Calculated properties

When BAsO$_4$(100) (I-4) covered by SiC$_2$N$_4$(100) (Pn-3m) is calculated with r²SCAN+rVV10, the ideal work of separation is 1.26 J m-2, the minimum distance across the interface d$_{min}$ is 1.49 Å and the interface dipole potential is -0.0526 eV.

When InP(110) (F-43m) covered by NiFe$_2$O$_4$(100) (Imma) [spinel (110)] is calculated with r²SCAN+rVV10, the ideal work of separation is 1.43 J m-2, the minimum distance across the interface d$_{min}$ is 2.19 Å and the interface dipole potential is 0.487 eV.

When LiCoO2 (0001)/Si2CN4 (100) is calculated with r²SCAN+rVV10, the ideal work of separation is 0.584 J m-2, the minimum distance across the interface d$_{min}$ is 1.93 Å and the interface dipole potential is -2.02 eV.

When R-3m YOF(0001) on F-43m CuCl(111)A is calculated with r²SCAN+rVV10, the ideal work of separation is 0.46 J m-2, the minimum distance across the interface d$_{min}$ is 2.32 Å and the interface dipole potential is -0.39 eV.

When Na$_2$Se(110) (Fm-3m) covered by Bi$_2$MgO$_6$(110) (P4$_2$/mnm) is calculated with r²SCAN+rVV10, the ideal work of separation is 1.56 J m-2, the minimum distance across the interface d$_{min}$ is 2.18 Å and the interface dipole potential is 2.34 eV.

We ran r²SCAN+rVV10 on Cu(111) (Fm-3m) covered by HfMo$_2$(111) (Fd-3m), lattice match 2 and found that its ideal work of separation is 4.00 J m-2, its minimum distance across the interface d$_{min}$ is 2.53 Å and its work function difference (film minus the substrate) is -0.115 eV.

We ran r²SCAN+rVV10 on P41212 TeO2(110) on Fm-3m Mg2Ge(111) and found that its ideal work of separation is 1.04 J m-2, its minimum distance across the interface d$_{min}$ is 1.91 Å and its interface dipole potential is 1.01 eV.

When ThNiSn(110) (F-43m) covered by TiB(001) (Pnma) is calculated with r²SCAN+rVV10 (remark: this method failed a lab check: work of separation), the ideal work of separation is 2.97 J m-2.